Calculated properties

tetragonal intermetallic Ti₂Pd₉Bi [P4/mmm], temperature: 1200
functional: PET-MAD, by classical dynamics at 300 K
linear thermal expansion coefficient at 300 K from molecular dynamics with a universal interatomic potential: 16.3 10⁻⁶/K